Simulation summary

Crystal & Symmetry & System & Functional & Result \\
\hline
NiAs-type PtSb(10$\bar{1}$1) slab & P6$_3$/mmc, hexagonal & Pt-terminated, with Sb beneath & r2SCAN & work function 5.0 eV \\
triclinic CdV$_2$P$_4$O$_{14}$ & P$\bar{1}$, triclinic & - & r²SCAN+U shifted to the HSE06 gap & onset of direct absorption at 1 per μm 3.17 eV; theoretical onset above band gap 0.12 eV; onset of direct absorption at 10 per μm 5.23 eV; direct absorption at 589 nm 0.00 per μm; efficiency of an ideal solar cell 0.5 μm thick by direct absorption 1.9 % \\